Crystal, Space group, Theory, Remark, Result
AlCu3In2O6, "C2/m, monoclinic", DFT (PBE), -, cell volume 306.4 Å³; number of atoms in the cell 24
Ca2Ge2In, "P4/mbm, tetragonal", DFT (PBEsol), -, unit cell volume 233.8 Å³; number of formula units Z 2
HgSn3SbAs, P21/m, r2SCAN+rVV10, -, unit cell volume (12 atoms) 316.8 Å³
Br2O5W2, "C2/m, monoclinic", r2SCANh, -, cell volume V 342.7 Å³; number of formula units Z 2; volume per atom 19.04 Å³
CaO6PbZr2, "P4/mmm, tetragonal", DFT (PBE), -, cell volume 144.3 Å³; number of atoms in the cell 10
Ni2Pd4Pt3, "Fmm2, orthorhombic", DFT (PBEsol), -, unit cell volume 500.1 Å³; number of formula units Z 4; volume per atom 13.89 Å³
CuHfO3, Pc, r2SCAN meta-GGA, -, unit cell volume (80 atoms) 869.6 Å³
I2La2P, "P-3m1, trigonal", PBE+D3(BJ), -, volume of the conventional unit cell (5 atoms) 171.1 Å³
GeNi6Si5, "Pmm2, orthorhombic", SevenNet-l3i5 (machine-learned potential), doubtful: it relaxed to a cell whose proportions differ from the given one's by over 8%, unit cell volume (Z = 1) 143.5 Å³
Ca4NiO5, "P4/nmm, tetragonal", r2SCAN+U, -, unit cell volume (80 atoms) 1036 Å³
Fe3Ge2Mn2N2V, "Fmm2, orthorhombic", SevenNet-0 (machine-learned potential), -, unit-cell volume 445.8 Å³; number of atoms in the cell 40
delafossite AgFeO2, R-3m, r2SCAN+U, -, unit cell volume (hexagonal axes) 149.8 Å³; number of formula units Z 3